{"compound": "SrLaTe2", "space_group": "R-3m", "method": "r2SCAN+rVV10", "N(E_F) including spin-orbit coupling [per eV per atom]": 0.50}
{"compound": "Ta3W5", "space_group": "Im-3m", "method": "r2SCAN", "N(E_F) including spin-orbit coupling [per eV per atom]": 0.44, "atomisation energy per atom including spin-orbit effects [eV atom⁻¹]": 7.67}